DFT results

| crystal | space group | method | result |
|---|---|---|---|
| Rb₃TcH₈ | I4̄2m, #121 | r²SCAN | elastic constant C11 48.9 GPa; elastic constant C12 9.7 GPa; elastic constant C13 16.6 GPa; elastic constant C33 36.3 GPa; elastic constant C44 12.4 GPa; elastic constant C66 6.7 GPa |
| RuSb₂O₆ | P4₂/mnm, #136 | r²SCAN | elastic constant C11 239 GPa; elastic constant C12 184 GPa; elastic constant C13 120 GPa; elastic constant C33 398 GPa; elastic constant C44 88.1 GPa; elastic constant C66 191 GPa |
| Ge2MoF8 | P-1 | r2SCAN+U+rVV10 | elastic constant C11 36.0 GPa; elastic constant C12 14.3 GPa; elastic constant C13 13.3 GPa; elastic constant C22 47.9 GPa; elastic constant C23 19.5 GPa; elastic constant C33 47.8 GPa |
| C₁₂H₈MnN₁₀ | P1̄, #2 | r2SCAN+rVV10 | elastic constant C11 23.9 GPa; elastic constant C12 11.1 GPa; elastic constant C13 10.6 GPa; elastic constant C22 31.0 GPa; elastic constant C23 9.9 GPa; elastic constant C33 20.1 GPa |
| C₆H₆BBrO₂ | P1̄, #2 | r2SCAN+rVV10 | elastic constant C45 -1.0 GPa; elastic constant C46 4.1 GPa; elastic constant C56 -1.4 GPa |
| W2Mo | Fmmm | r²SCAN | elastic constant C44 173 GPa; elastic constant C55 136 GPa; elastic constant C66 137 GPa |
| Ba₃MgRuIrO₉ | P3̄m1, #164 | r²SCAN | elastic constant C11 208 GPa; elastic constant C12 75.3 GPa; elastic constant C13 66.4 GPa; elastic constant C33 216 GPa; elastic constant C44 46.1 GPa; elastic constant C14 1.8 GPa |
| Li₄P₄O₈N₄H₄·4H₂O | P1̄, #2 | r²SCAN | elastic constant C44 17.7 GPa; elastic constant C55 17.6 GPa; elastic constant C66 30.1 GPa; elastic constant C14 -1.7 GPa; elastic constant C15 6.2 GPa; elastic constant C16 2.5 GPa |